Simulation summary

## Zn3Be3S4Se2 (Cm)
PET-OMAD-S (machine-learned potential) results
conventional cell volume: 421.5 Å³
number of atoms in the cell: 24

## Te2O3F2 (P-1)
r²SCAN+D3(BJ) results
conventional cell volume: 201.3 Å³
number of formula units Z: 2
volume per atom: 14.38 Å³

## Sn5Ba (P6/mmm)
r2SCAN meta-GGA results
conventional cell volume (Z = 1): 182.3 Å³

## Hg5SeTe4 (R3m)
Stillinger-Weber (force field) results
conventional cell volume (hexagonal axes): 975.9 Å³
number of formula units Z: 3

## Li5I2Br3 (I4/mmm)
r²SCAN+D4 results
conventional cell volume: 464.4 Å³
number of atoms in the cell: 20

## TiMoN2 (Pmm2)
OFR2 results
conventional cell volume: 38.80 Å³
number of formula units Z: 1
volume per atom: 9.700 Å³

## RhCoYB2C (I-4m2)
r2SCAN meta-GGA results
conventional cell volume (Z = 2): 137.3 Å³

## BaSbAsO6 (P312)
HSE06 hybrid DFT results
conventional cell volume (Z = 1): 131.4 Å³

## LaB2C (R-3m)
PET-OMat-S (machine-learned potential) results
conventional cell volume (hexagonal axes): 459.6 Å³
number of formula units Z: 9

## BiCd2Y5 (I4/mcm)
r2SCAN meta-GGA results
conventional cell volume (Z = 4): 916.5 Å³
volume per atom: 28.64 Å³

## NiC2N2Se2 (C2/m)
r²SCAN+rVV10 results
conventional cell volume (Z = 2): 241.0 Å³
volume per atom: 17.21 Å³

## Mg7Si4O14(OH)2 (C2)
vdW-DF2 results
conventional cell volume (58 atoms): 571.3 Å³